DFT results

Task: estimate the r2SCAN result for Rb₂Th(BO₃)₂ (R3̄m).
Answer: mean electron mass 0.50 electron masses